DFT results

| Compound | Space group | Method | Bulk modulus [GPa] |
|---|---|---|---|
| tetragonal Sn4S5 | I4/m | PET-OMAD-S (machine-learned potential) | 52 |
| trigonal TlNiGaF6 | P312 | CHGNet 0.3.0 (machine-learned potential) | 34 |
| Au2Bi3Sb | R-3 | r2SCAN+rVV10 | 77 |
| CaNi2GeSi | I4mm | DFT (r2SCAN) | 104 |
| cubic NbMnSb | F-43m | DFT (r2SCAN) | 110 |
| rhombohedral Pd2CuSn4 | R-3m | DFT (r2SCAN) | 93 |
| tetragonal Ca2In9Ga | P4/mmm | DFT (r2SCAN) | 42 |
| monoclinic Ga8N2AsP3Sb2 | C2 | PET-MAD-S 1.6 (machine-learned potential) | 82 |